## Sc2Te3 (Fddd), electrons
r2SCAN + SOC results
remark: The undoped crystal's own electrons and holes change the coefficient by 10 μV/K or more up to 10²⁰ per cm³ at 300 K, up to 10²⁰ at 600 K and up to 10²⁰ at 900 K, and the second set's often at heavier doping and lower temperature too. Those values hang on the overlap, and on giving electrons and holes the same relaxation time. r2SCAN can close a real gap. HSE06 gives these bands a gap of 0.26 eV
S at carrier concentration 1e+18 cm⁻³ and T = 300 K: -22 μV/K
S at carrier concentration 1e+19 cm⁻³ and T = 300 K: -59 μV/K
S at carrier concentration 1e+20 cm⁻³ and T = 300 K: -119 μV/K
S at carrier concentration 1e+21 cm⁻³ and T = 300 K: -33 μV/K

## PtGeSe<sub>4</sub> (C2/m)
r2SCAN+rVV10 results
energy per unit area required to peel a layer from the bulk: 22.0 meV/Å²
E<sub>exf</sub>: 84 meV atom⁻¹
monolayer IP: 5.69 eV

## PdCo<sub>4</sub>Si<sub>5</sub> (P4/m)
r2SCAN meta-GGA results
density of states N(E) averaged over approximately E<sub>F</sub> ± 0.2 eV: 0.428 states/eV per atom
spin polarisation in the vicinity of the Fermi level: -19.26 %
maximum local spin moment: 0.515 Bohr magnetons

## Ag<sub>3</sub>SbSe<sub>3</sub> (P2<sub>1</sub>/c), antimony-121 Mössbauer spectra
r2SCAN meta-GGA results
Sb Mössbauer isomer shift with respect to InSb: -4.37 mm/s
signed quadrupole coupling constant (QCC) of Sb: 9.48 mm/s
electric field gradient V<sub>zz</sub> at Sb: -21.6 ×10²¹ V/m²
asymmetry parameter η of the Sb EFG tensor: 0.26

## rhombohedral KZn2(BO3)Br2 (R32)
r2SCAN meta-GGA results
remark: signs depend on the cell's orientation
d<sub>11</sub>: -2.5 pC/N
d<sub>14</sub>: 4.3 pC/N

## TlRh<sub>2</sub>Zr<sub>2</sub>Li<sub>2</sub>Sb (I-42d), temperature: 300
self-consistent phonons (a learned potential corrected by r2SCAN+rVV10, on DFT's structure as the potential relaxed it when warm) results
static frequency of the softest supercell mode at 300 K from SCPH with an r2SCAN-corrected MLIP: 62 cm^-1
static frequency of the softest cell-doubling mode at 300 K (SCPH, r2SCAN-corrected potential): 62 cm^-1
static frequency of the lowest-lying zone-centre optic mode at 300 K by SCPH with an interatomic potential corrected to the r2SCAN level: 81 cm^-1
static ω of the lowest optical phonon at Γ (if polar, T = 300 K, SCPH, r²SCAN-corrected ML potential): 81 cm^-1
anharmonicity measure σ at 300 K from SCPH with an r2SCAN+rVV10-corrected potential: 0.16
volume at 300 K from SCPH with an r2SCAN-corrected machine-learned potential: 16.86 A^3/atom

## half-Heusler RhUSb
HSE06 hybrid DFT results
formation energy per atom: -0.94 eV per atom

## Sn<sub>2</sub>AlPd<sub>4</sub>Ca (R-3m)
r2SCAN meta-GGA results
electric field gradient V<sub>zz</sub> at Ca: -0.61 ×10²¹ V/m²
asymmetry parameter η of the Ca EFG tensor: 0.00
unsigned quadrupole coupling constant (QCC) of Ca: 0.606 MHz
highest ν<sub>NQR</sub>(Ca): 0.130 MHz
electric field gradient V<sub>zz</sub> at Al: -1.16 ×10²¹ V/m²
asymmetry parameter η of the Al EFG tensor: 0.00

## Zr<sub>4</sub>CN (I4<sub>1</sub>md), (110) face, 8.1 Å thick layer
optB88-vdW results
work function Φ: 3.19 eV

## Fe<sub>2</sub>KIO<sub>6</sub> (R3)
r2SCAN meta-GGA results
volume: 13.1 A^3/atom

## Ga<sub>2</sub>Sr<sub>3</sub>Si<sub>3</sub> (Cmcm)
r2SCAN meta-GGA results
Drude plasma frequency: 2.59 eV
RMS Fermi velocity: 3.73 ×10⁵ m/s
ρλ: 29.8 ×10⁻¹⁶ Ω m²
lowest plasma frequency ω<sub>p</sub>: 1.87 eV
largest intraband plasma frequency: 3.44 eV
figure of merit ρλ along the optimal transport axis: 17.7 ×10⁻¹⁶ Ω m²

## amorphous indium-germanium-tellurium-selenium (11 at.% In, 44 at.% Ge, 18 at.% Te and 27 at.% Se)
r2SCAN+rVV10 results
remark: a learned potential made the glass; this method failed its lab check; its conductivities tend to be low
AF thermal conductivity at 300 K: 0.194 W/m·K
thermal diffusivity α at 300 K: 0.136 mm²/s

## wurtzite GaN (P63mc), C on N's site next to a vacancy of Ga
HSE06 hybrid DFT results
remark: C_N–v_Ga(+2) can rearrange into a lower defect; C_N–v_Ga can rearrange into a lower defect
metastable (3+/2+) CTL above the VBM: 0.36 eV
metastable (3+/2+) CTL below the CBM: 2.83 eV
metastable (2+/+) CTL above the VBM: 1.87 eV
metastable (2+/+) CTL below the CBM: 1.33 eV

## Ca<sub>2</sub>AsAt (R-3m)
r2SCAN+rVV10 results
E(VB) − E(VB−1): 0.00 eV

## Ir<sub>2</sub>MnB<sub>2</sub> (P-3m1)
r2SCAN meta-GGA results
volume: 11.7 A^3/atom

## Mg<sub>2</sub>B<sub>25</sub> (P-4n2), neutral V<sub>B</sub> center, Wyckoff position 2b (0, 0, 0.5), in the B-rich limit
r2SCAN meta-GGA results
formation energy: 2.50 eV

## Mo<sub>5</sub>W<sub>6</sub>Ta (Immm)
r2SCAN meta-GGA results
CIE L*: 80
CIELAB red-green coordinate a*: 1
CIELAB b*: 1
CIELAB chroma: 1

## InBa (Cmcm)
r2SCAN meta-GGA results
worst-axis resistivity scaling figure of merit ρ<sub>0</sub> × λ: 69.3 ×10⁻¹⁶ Ω m²

## chalcopyrite GaCuTe<sub>2</sub> (I-42d)
r2SCAN meta-GGA results
low-frequency dielectric constant: 13.5

## monoclinic HfO<sub>2</sub>, O<sub>i</sub>-H<sub>i</sub> pair
HSE06 hybrid DFT results
pairing energy (positive = bound) for (H<sub>i</sub>–O<sub>i</sub>)[+] formed from H<sub>i</sub>[+] + O<sub>i</sub>[0]: 0.24 eV
pairing energy (positive = bound) for (H<sub>i</sub>–O<sub>i</sub>)[-] formed from H<sub>i</sub>[+] + O<sub>i</sub>[2-]: 1.10 eV
pairing energy (positive = bound) for (H<sub>i</sub>–O<sub>i</sub>)[3-] formed from H<sub>i</sub>[-] + O<sub>i</sub>[2-]: -0.10 eV

## MoNbSeTe<sub>3</sub> (P3m1), +3% biaxial strain in (0001), no Poisson relaxation
r2SCAN+rVV10 results
minimum optical phonon frequency ω<sub>min</sub> at the Γ point (imaginary modes negative): 19.06 cm^-1

## BaRh2B2 (Fddd)
r2SCAN meta-GGA results
bulk modulus: 137 GPa

## WTl<sub>2</sub>O<sub>4</sub> (P-3m1)
r2SCAN meta-GGA results
2p-projected electron count per O site in the occupied bands: 4.8
oxygen 2p band centre (filled states only, valence band top at zero): -2.37 eV

## Zr<sub>2</sub>SbP (P6<sub>3</sub>/mmc)
PBEsol + SOC results
TCR at 300 K: 0.38 % per K
volume resistivity at 77 K: 3.9 micro-ohm cm
ρ<sub>wire</sub> (8 nm, 300 K, best of three axes): 67 micro-ohm cm
current-weighted average electron MFP ⟨ℓ⟩ at 300 K: 15 nm
Drude lifetime τ<sub>D</sub> at T = 300 K: 30 fs
electronic part of the thermal conductivity at 300 K derived from the electrical resistivity via the W–F law: 24 W/m·K